At the DFT (r2SCAN) level, the (10-10) surface of Zr5ZnSn3 [P63/mcm] shows a work function of 4.36 eV.
According to DFT (r2SCAN), a cubic NTa$_{3}$Zn$_{2}$(110) slab [P4$_{1}$32] (terminated by 2 Ta, with 2 Zn beneath) has a work function of 4.10 eV.
According to DFT (r2SCAN), the (10-12) surface of EuZnSi [P63/mmc] (ending in ZnSi over 2 Eu) has a work function of 3.56 eV.
According to DFT (r2SCAN), an orthorhombic PtSrZn(100) slab [Pnma] (Sr-terminated, with Zn beneath) has a work function of 2.27 eV.
At the rMS-RPBEl level, the (001) surface of CaPtSi [P213] (12.6 Å film) shows a work function of 3.60 eV.
According to hybrid DFT (HSE06), a tetragonal Au$_{2}$CuSc$_{3}$(110) slab [P4/mmm] (d$_{slab}$ = 4.7 Å) has a work function of 3.76 eV.
According to DFT (r2SCAN), a monoclinic GaGe$_{2}$La$_{2}$(001) slab [C2/m] has a work function of 3.77 eV.
According to hybrid DFT (HSE06), the (110) surface of Zr2Pt2GaSb [I-42d] (6.6 Å film) has a work function of 3.94 eV.
According to r²SCAN+rVV10, a monoclinic BiNSr$_{2}$Zn(10$\bar{1}$) slab [P2$_{1}$/m] (Bi-terminated, with Sr beneath) has a work function of 3.25 eV.
At the DFT (r2SCAN) level, the (101) surface of Ti2Ir [I4/mmm] shows a work function of 3.27 eV.
According to hybrid DFT (HSE06), a hexagonal CuIn$_{3}$La$_{3}$Rh$_{2}$(10$\bar{1}$0) slab [P$\bar{6}$2m] (d$_{slab}$ = 13.0 Å) (remark: doubtful) has a work function of 2.62 eV.
At the DFT (r2SCAN) level, an orthorhombic Ca$_{3}$Cu$_{4}$Si$_{4}$(011) slab [Immm] shows a work function of 2.70 eV.
At the DFT (r2SCAN) level, an orthorhombic NbRh$_{2}$(131) slab [Cmmm] (Nb-terminated, with 4 Rh beneath) shows a work function of 4.84 eV.
At the DFT-PBEsol level, a tetragonal PtRh$_{2}$Ru(110) slab [P4mm] (d$_{slab}$ = 5.7 Å) shows a work function of 5.19 eV.
According to r²SCAN+D3(BJ)-ATM, a rhombohedral Ba$_{8}$IrSr$_{6}$(11$\bar{2}$0) slab [R$\bar{3}$] (d$_{slab}$ = 11.4 Å) has a work function of 2.42 eV.
At the DFT (r2SCAN) level, a tetragonal Mo$_{7}$Ti(111) slab [P4/mmm] shows a work function of 3.99 eV.
According to r²SCAN+SOC, a tetragonal In$_{2}$PtSc(100) slab [I4/mmm] (d$_{slab}$ = 6.7 Å) has a work function of 4.13 eV.
At the DFT (r2SCAN) level, an AlB$_{6}$Cr$_{4}$ MAB phase(010) slab (Cr-terminated, with B beneath) shows a work function of 4.11 eV.
At the DFT (r2SCAN) level, the (001) surface of Zr3Al2 [P42/mnm] (ending in 2 Zr over Al) shows a work function of 3.21 eV.
At the DFT (r2SCAN) level, a monoclinic S$_{5}$Sc$_{4}$SiZr$_{2}$(10$\bar{1}$) slab [C2/m] shows a work function of 3.12 eV.
At the DFT (r2SCAN) level, a tetragonal BiHf$_{2}$SbTi$_{2}$(100) slab [I4mm] (d$_{slab}$ = 5.9 Å) (remark: doubtful: the cells may differ in a second way, such as a distortion that only some of them made, so their differences needn't come from the stated change) shows a work function of 3.90 eV.
At the DFT (r2SCAN) level, a rhombohedral Ca$_{2}$NNd$_{2}$O$_{3}$(01$\bar{1}$8) slab [R$\bar{3}$m] shows a work function of 2.00 eV.
At the DFT (r2SCAN) level, a hexagonal Ag$_{5}$Eu(10$\bar{1}$1) slab [P6/mmm] (terminated by a half-occupied layer of Ag, with EuAg$_{2}$ beneath) shows a work function of 3.46 eV.
At the DFT (r2SCAN) level, a freestanding sheet of monoclinic Mo$_{4}$NbSSe$_{9}$ [Cm] (2L) (remark: doubtful) shows a work function of 5.64 eV.
At the DFT (r2SCAN) level, a hexagonal CoSnU(10$\bar{1}$0) slab [P$\bar{6}$2m] (d$_{slab}$ = 12.0 Å) (remark: doubtful) shows a work function of 3.23 eV.
According to DFT (r2SCAN), a CuAl2-type BCr$_{2}$(312) slab (spin polarization neglected) has a work function of 4.59 eV. When BCr2 (phase not stated) is measured, the work function is 2.46 eV (thermionic emission).
According to DFT (r2SCAN), a rhombohedral Cu$_{7}$In$_{6}$(10$\bar{1}$1) slab [R$\bar{3}$m] (d$_{slab}$ = 8.9 Å) has a work function of 4.25 eV.
According to DFT-PBEsol, a cubic CoMgRhSi(110) slab [F$\bar{4}$3m] (d$_{slab}$ = 4.1 Å) has a work function of 4.18 eV.
At the DFT (r2SCAN) level, a tetragonal B$_{2}$Mo$_{5}$P(110) slab [I4/mcm] (terminated by 2 Mo, with B beneath) shows a work function of 3.92 eV.
At the DFT (r2SCAN) level, a trigonal Ir$_{2}$P$_{2}$Sr(10$\bar{1}$0) slab [P3$_{2}$21] (P-terminated, with IrP beneath) shows a work function of 4.50 eV.
At the DFT (r2SCAN) level, a half-Heusler CuMgSn(110) slab (CuMgSn-terminated, with CuMgSn beneath) shows a work function of 4.29 eV.
According to DFT (r2SCAN), a tetragonal Co$_{8}$Fe(301) slab [I4/mmm] has a work function of 5.07 eV.